Computed values

HSE06 predicts that WMoTe<sub>2</sub>S<sub>2</sub> (P-6m2) has a calculated minimum direct band gap of 0.38 eV, a bandgap calculated with spin–orbit coupling (SOC) of 0.11 eV and a calculated minimum direct band gap with spin-orbit coupling of 0.20 eV.